{"compound": "ordered Hg0.2Zn0.8Se0.2Te0.8", "space_group": "Cm, no. 8", "method": "DFT-HSE06", "distance from selenium to the closest atom in its first coordination shell [Å]": 2.491, "longest Se–X distance (X = first-shell neighbor) [Å]": 2.554}
{"compound": "Ni2Pt6Al", "space_group": "P42/mnm, no. 136", "method": "DFT-r2SCAN", "principal component of the electric field gradient at the nickel site [×10²¹ V/m²]": 3.99, "quadrupole asymmetry parameter for nickel": 0.59, "absolute value of eQV_zz/h at the nickel nucleus [MHz]": 15.6, "highest nuclear quadrupole resonance frequency of nickel [MHz]": 8.25, "principal component of the electric field gradient at the aluminum site [×10²¹ V/m²]": -1.03, "quadrupole asymmetry parameter for aluminum": 0.77}
{"compound": "PrRu4B4", "space_group": "I41/acd, no. 142", "method": "DFT-r2SCAN", "remark": "metallic, and in good metals electrons carry most of the heat", "Pugh ratio (K/G)": 2.16, "longitudinal elastic wave velocity (vl) [km/s]": 6.64, "vt [km/s]": 3.55, "mean sound velocity vm [km/s]": 3.97, "T_Debye [K]": 517, "lower limit of lattice thermal conductivity [W m-1 K-1]": 1.5}
{"compound": "CuZn3Ga", "space_group": "Cmcm, no. 63", "method": "DFT-r2SCAN", "E_f [eV per atom]": -0.02}
{"compound": "Ca2RhAl3", "space_group": "R-3m, no. 166", "method": "DFT-r2SCAN", "unscreened plasma frequency [eV]": 4.44, "√⟨v_F²⟩ [×10⁵ m/s]": 5.75, "ρ0 × λ [×10⁻¹⁶ Ω m²]": 15.5, "lowest Drude plasma frequency [eV]": 4.42, "maximum plasma energy ħω_p [eV]": 4.48, "resistivity scaling figure of merit ρλ for the best axis [×10⁻¹⁶ Ω m²]": 15.4}
{"compound": "Y2ZnAl", "space_group": "Fm-3m, no. 225", "method": "DFT-PBEsol", "computed bandgap [eV]": 0.00}
{"compound": "Pt2CuB", "space_group": "Cmcm", "method": "DFT-r2SCAN", "stiffness coefficient c11 [GPa]": 284, "stiffness coefficient c12 [GPa]": 229, "stiffness coefficient c13 [GPa]": 155, "stiffness coefficient c22 [GPa]": 246, "stiffness coefficient c23 [GPa]": 186, "stiffness coefficient c33 [GPa]": 463}
{"compound": "Ni13Ir3", "space_group": "Amm2, no. 38", "method": "DFT-r2SCAN", "unscreened plasma frequency [eV]": 3.83, "√⟨v_F²⟩ [×10⁵ m/s]": 2.36, "ρ0 × λ [×10⁻¹⁶ Ω m²]": 9.55, "lowest Drude plasma frequency [eV]": 3.55, "maximum plasma energy ħω_p [eV]": 4.13, "resistivity scaling figure of merit ρλ for the best axis [×10⁻¹⁶ Ω m²]": 8.51}
{"compound": "I-42d AgAlTe2(101) on I-42m Zr3GeO8(101)", "method": "r2SCAN+rVV10", "ideal work of separation (W_sep) [J m⁻²]": 1.43, "minimum distance across the interface d_min [Å]": 1.74, "interface dipole potential [eV]": 1.45}
{"compound": "Ti5Se4 (110)/InGaN2 (110) [wurtzite (10-10)] interface", "method": "r2SCAN+rVV10", "minimum distance across the interface d_min [Å]": 1.91, "interface dipole potential [eV]": -0.536}
{"compound": "HfTiZr2O2", "space_group": "P1", "system": "at 4.5 GPa", "method": "PBEsol+DMFT", "largest screened d-shell local moment in the paramagnetic phase [Bohr magnetons]": 0.082, "largest instantaneous d-shell moment m_inst [Bohr magnetons]": 1.508, "quasi-particle mass in units of the bare band mass": 1.071}
{"compound": "Sc2AsSe", "space_group": "R-3m", "method": "DFT-r2SCAN", "unscreened plasma frequency [eV]": 4.50, "√⟨v_F²⟩ [×10⁵ m/s]": 6.11, "ρ0 × λ [×10⁻¹⁶ Ω m²]": 15.5, "lowest Drude plasma frequency [eV]": 4.09, "maximum plasma energy ħω_p [eV]": 4.69, "resistivity scaling figure of merit ρλ for the best axis [×10⁻¹⁶ Ω m²]": 14.4}
{"compound": "Mg3HgSe4", "space_group": "Pmn21", "system": "electrons", "method": "r2SCAN + spin-orbit coupling", "thermoelectric power at room temperature and a carrier density of 1e+18 cm⁻³ [μV/K]": -298, "thermoelectric power at room temperature and a carrier density of 1e+19 cm⁻³ [μV/K]": -124, "thermoelectric power at room temperature and a carrier density of 1e+20 cm⁻³ [μV/K]": -34}
{"compound": "Hf2(PO4)2(SeO4)", "space_group": "Cc", "method": "DFT-r2SCAN", "P–O nearest-neighbor distance [Å]": 1.52, "Se–O nearest-neighbor distance [Å]": 1.62, "Hf–O nearest-neighbor distance [Å]": 1.97}
{"compound": "TaMo", "space_group": "Fd-3m, no. 227", "method": "DFT-r2SCAN", "volumetric mass density [g/cm^3]": 13.81, "avg. NN distance rNN [Å]": 2.786, "a [Å]": 6.434, "mean distance between the tantalum site and the 8 closest atoms [Å]": 2.786}
{"compound": "CaAg2RhF8", "space_group": "P2/m", "method": "DFT-r2SCAN", "Ag 4d projected DOS at the Fermi level (states/eV per Ag atom)": 0.61, "Ca 3d projected DOS at the Fermi level (states/eV per Ca atom)": 0.007, "Rh 4d projected DOS at the Fermi level (states/eV per Rh atom)": 1.16, "F 2p projected DOS at the Fermi level (states/eV per F atom)": 0.12}
{"compound": "film of Rh on diamond (110)", "method": "DFT-r2SCAN", "interface energy per unit area [J m⁻²]": 3.82}
{"compound": "GdBN2", "space_group": "R-3c, no. 167", "method": "DFT-r2SCAN", "remark": "the magnetic order is undecided", "net magnetization [μB per atom]": 0.00}
{"compound": "Sn8Sb3", "space_group": "R-3m, no. 166", "method": "r2SCAN+rVV10", "occupation n_5p per Sb atom": 3.3, "DOS-weighted average of E − EF over occupied Sb 5p states [eV]": -2.99}
{"compound": "SrV4O8", "space_group": "C2/m, no. 12", "method": "r2SCAN+U", "net magnetization [μB per atom]": 0.46}
{"compound": "SnSe3", "space_group": "P21/m, no. 11", "method": "r2SCAN + spin-orbit coupling", "remark": "The undoped crystal's own electrons and holes change the coefficient by 10 μV/K or more up to 10²⁰ per cm³ at 300 K, up to 10²⁰ at 600 K and up to 10²¹ at 900 K, and the second set's often at heavier doping and lower temperature too. Those values hang on the overlap, and on giving electrons and holes the same relaxation time. r2SCAN can close a real gap. HSE06 gives these bands no gap", "300 K conductivity-to-relaxation-time ratio (undoped) [×10¹⁸ per Ω m s]": 41, "600 K conductivity-to-relaxation-time ratio (undoped) [×10¹⁸ per Ω m s]": 45, "900 K conductivity-to-relaxation-time ratio (undoped) [×10¹⁸ per Ω m s]": 52}
{"compound": "La8RuRh3", "space_group": "C222", "method": "DFT-r2SCAN", "unscreened plasma frequency [eV]": 2.56, "√⟨v_F²⟩ [×10⁵ m/s]": 3.15, "ρ0 × λ [×10⁻¹⁶ Ω m²]": 25.7, "lowest Drude plasma frequency [eV]": 2.11, "maximum plasma energy ħω_p [eV]": 2.96, "resistivity scaling figure of merit ρλ for the best axis [×10⁻¹⁶ Ω m²]": 21.0}
{"compound": "Na4IrO4", "space_group": "I4/m, no. 87", "method": "DFT-r2SCAN", "principal component of the electric field gradient at the sodium site [×10²¹ V/m²]": 0.95, "quadrupole asymmetry parameter for sodium": 0.25, "absolute value of eQV_zz/h at the sodium nucleus [MHz]": 2.38, "highest nuclear quadrupole resonance frequency of sodium [MHz]": 1.20, "principal component of the electric field gradient at the oxygen site [×10²¹ V/m²]": -7.44, "quadrupole asymmetry parameter for oxygen": 0.29}
{"compound": "MnFeB2 (001) surface", "space_group": "Amm2, no. 38", "system": "slab: large", "method": "DFT-r2SCAN", "DFT-r2SCAN adsorption energy of atomic fluorine [eV]": -0.923}
{"compound": "Ca5Ge3O11", "space_group": "P-1, no. 2", "system": "substitutional antimony on the germanium site, crystallographic site 2i, (x, y, z) = (0.21, 0.21, 0.02)", "method": "r2SCAN with HSE06 band edges", "E(1+/1−) - E_VBM [eV]": 3.15, "E_CBM - E(1+/1−) [eV]": 2.04}
{"compound": "Y4SnGe2", "space_group": "I-42d, no. 122", "method": "DFT-r2SCAN", "Y–Ge nearest-neighbor distance [Å]": 2.90, "Y–Sn nearest-neighbor distance [Å]": 3.02}
{"compound": "Fr3AlH6", "space_group": "Fm-3m", "method": "DFT-r2SCAN", "principal component of the electric field gradient at the aluminum site [×10²¹ V/m²]": 0.00, "principal component of the electric field gradient at the hydrogen site [×10²¹ V/m²]": 0.61, "quadrupole asymmetry parameter for hydrogen": 0.00, "absolute value of eQV_zz/h at the hydrogen nucleus [MHz]": 0.042, "highest nuclear quadrupole resonance frequency of hydrogen [MHz]": 0.032}
{"compound": "AgAl", "space_group": "Pmma, no. 51", "method": "PET-OMAD-S (machine-learned potential)", "E_f [eV per atom]": -0.06}
{"compound": "Cs2NaYSb2", "space_group": "Ibam, no. 72", "method": "r2SCAN+rVV10", "r.m.s. amplitude of vibration of cesium parallel to the a axis at 298 K [Å]": 0.176, "r.m.s. amplitude of vibration of cesium parallel to the b axis at 298 K [Å]": 0.161, "rms vibrational amplitude of cesium in the c direction at 298 K [Å]": 0.183, "r.m.s. amplitude of vibration of sodium parallel to the a axis at 298 K [Å]": 0.144, "r.m.s. amplitude of vibration of sodium parallel to the b axis at 298 K [Å]": 0.173, "rms vibrational amplitude of sodium in the c direction at 298 K [Å]": 0.165}
{"compound": "PtMnS4", "space_group": "P2/m", "method": "HSE12s", "remark": "not the ground state", "largest atomic spin magnetic moment [Bohr magnetons]": 3.737}
{"compound": "Ca3CuIn3Ge2", "space_group": "P-62m, no. 189", "method": "DFT-r2SCAN", "occupation n_4s per Ge atom": 1.5, "DOS-weighted average of E − EF over occupied Ge 4s states [eV]": -8.33, "occupation n_4p per Ge atom": 3.6, "DOS-weighted average of E − EF over occupied Ge 4p states [eV]": -2.20}
{"compound": "Zr2RhGe2", "space_group": "P4/mbm, no. 127", "method": "DFT-r2SCAN", "Rh–Ge nearest-neighbor distance [Å]": 2.50, "Zr–Ge nearest-neighbor distance [Å]": 2.74}